Simulation summary

Cr2Te3 (space group P-31c)
functional: PBEsol
total spin moment: 6.04 μB/formula unit

Ag3TaSe2S2 (space group Pmn21)
functional: r²SCAN+rVV10
total spin moment: 0.00 μB/formula unit